Computed values

| Compound | Space group | Theory | Mean interband ε2 from 800 to 2500 nm |
|---|---|---|---|
| YZrRu2 | P4/mmm | r²SCAN | 15 |